Q: What does r²SCAN give for monoclinic Mg4GeS6 [No. 9]?
A: The ⟨q_Bader⟩(Mg) is 1.69 e, the ⟨q_Bader⟩(Ge) is 1.44 e and the ⟨q_Bader⟩(S) is -1.37 e.

Q: What does r²SCAN+U+rVV10 give for monoclinic TlSrMnCl5 [No. 15]?
A: The ⟨q_Bader⟩(Tl) is 0.79 e, the ⟨q_Bader⟩(Sr) is 1.63 e, the ⟨q_Bader⟩(Mn) is 1.42 e and the ⟨q_Bader⟩(Cl) is -0.77 e.

Task: estimate the r²SCAN+rVV10 result for CsK2GaSb2 [Ibam].
Answer: ⟨q_Bader⟩(Cs) 0.67 e, ⟨q_Bader⟩(K) 0.75 e, ⟨q_Bader⟩(Ga) 0.24 e and ⟨q_Bader⟩(Sb) -1.21 e

Task: estimate the r²SCAN result for Ti3PdZn6 [P21/m].
Answer: ⟨q_Bader⟩(Ti) 1.08 e, ⟨q_Bader⟩(Pd) -0.69 e and ⟨q_Bader⟩(Zn) -0.42 e

Q: What does r²SCAN+rVV10 give for orthorhombic Ga2SnSe4 [No. 66]?
A: The ⟨q_Bader⟩(Ga) is 1.07 e, the ⟨q_Bader⟩(Sn) is 1.04 e and the ⟨q_Bader⟩(Se) is -0.80 e.

Q: What does r²SCAN give for trigonal La3Al4Si6 [No. 164]?
A: The ⟨q_Bader⟩(La) is 1.42 e, the ⟨q_Bader⟩(Al) is 1.80 e and the ⟨q_Bader⟩(Si) is -1.91 e.

Task: estimate the r²SCAN+rVV10 result for BiInTeS2 [P21/m].
Answer: ⟨q_Bader⟩(Bi) 1.21 e, ⟨q_Bader⟩(In) 1.23 e, ⟨q_Bader⟩(Te) -0.58 e and ⟨q_Bader⟩(S) -0.92 e

Task: estimate the r²SCAN result for tetragonal Mn6CoNi [No. 123].
Answer: ⟨q_Bader⟩(Mn) 0.22 e, ⟨q_Bader⟩(Co) -0.61 e and ⟨q_Bader⟩(Ni) -0.72 e

Q: What does r²SCAN give for monoclinic RaY2Si3O10 [No. 11]?
A: The ⟨q_Bader⟩(Ra) is 1.70 e, the ⟨q_Bader⟩(Y) is 2.31 e, the ⟨q_Bader⟩(Si) is 3.32 e and the ⟨q_Bader⟩(O) is -1.63 e.

Q: What does r²SCAN+U give for tetragonal BaNd2CuO5 [No. 127]?
A: The ⟨q_Bader⟩(Ba) is 1.55 e, the ⟨q_Bader⟩(Nd) is 2.13 e, the ⟨q_Bader⟩(Cu) is 1.02 e and the ⟨q_Bader⟩(O) is -1.37 e.

Task: estimate the r²SCAN+U result for monoclinic Tl3PuF7 [No. 8].
Answer: ⟨q_Bader⟩(Tl) 0.88 e, ⟨q_Bader⟩(Pu) 2.76 e and ⟨q_Bader⟩(F) -0.77 e

Q: What does r²SCAN give for tetragonal Eu2Be2GeO7 [No. 113]?
A: The ⟨q_Bader⟩(Eu) is 2.14 e, the ⟨q_Bader⟩(Be) is 1.75 e, the ⟨q_Bader⟩(Ge) is 2.48 e and the ⟨q_Bader⟩(O) is -1.47 e.

Q: What does r²SCAN+rVV10 give for triclinic Ag8GeTe6 [No. 1]?
A: The ⟨q_Bader⟩(Ag) is 0.17 e, the ⟨q_Bader⟩(Ge) is 0.46 e and the ⟨q_Bader⟩(Te) is -0.30 e.

Task: estimate the r²SCAN result for tetragonal Sr2Ni4GeAs3 [No. 115].
Answer: ⟨q_Bader⟩(Sr) 1.37 e, ⟨q_Bader⟩(Ni) -0.14 e, ⟨q_Bader⟩(Ge) -0.13 e and ⟨q_Bader⟩(As) -0.68 e

Task: estimate the r²SCAN result for rhombohedral MgCoSb [No. 166].
Answer: ⟨q_Bader⟩(Mg) 1.60 e, ⟨q_Bader⟩(Co) -0.53 e and ⟨q_Bader⟩(Sb) -1.07 e

Task: estimate the r²SCAN result for MgAg3Al2 [P63/mmc].
Answer: ⟨q_Bader⟩(Mg) 1.61 e, ⟨q_Bader⟩(Ag) -1.08 e and ⟨q_Bader⟩(Al) 0.81 e